crystal, space group, method, remark, total spin moment [μB per formula unit]
vanadium iron fluoride VFeF6, "R-3, rhombohedral", r²SCAN+rVV10, -, 3.00
N2 Sb1 U2, "I4/mmm, tetragonal", SOGGA, -, 2.99
Ca2Mn(OH)6, P21/c, r²SCAN+U, the magnetic order is undecided, 5.00
potassium ruthenium tungsten oxide KRuWO6, "Pmmm, orthorhombic", DFT-r2SCAN, -, 0.00
rock salt NdN, -, DFT-r2SCAN, other calculations of this phase find no net moment, 3.00
intermetallic TiCu3, "Pm-3m, cubic", DFT-PBEsol, -, 0.99
thallium actinium telluride TlAcTe2, "P4/mmm, tetragonal", r²SCAN+rVV10, -, 0.00
BaNb3VO6, P4mm, DFT-r2SCAN, the magnetic order is undecided, 0.00
ZrVZn4, P4/mmm, DFT-r2SCAN, -, 0.00
cobalt hafnium bromide CoHfBr6, "P-31c, trigonal", r²SCAN+U+rVV10, -, 0.00
Cl1 Co1 Te1, "P6_3/mmc, hexagonal", r²SCAN+rVV10, -, 0.00
cadmium cobalt fluoride CdCoF4, "Cmmm, orthorhombic", PBEsol+U, another spin order may be lower, 3.0
Ag16Ga15AlSe24S8, P1, DFT-HSE06, -, 0.00
Ce2Ni7-type La2Ni7, -, DFT-r2SCAN, -, 1.34
intermetallic CrNi6Sn, "P4/mmm, tetragonal", DFT-r2SCAN, -, 2.17
bismuth iron oxide BiFeO3, "R3m, rhombohedral", DFT-PBEsol, other calculations of this phase find no net moment, 3.05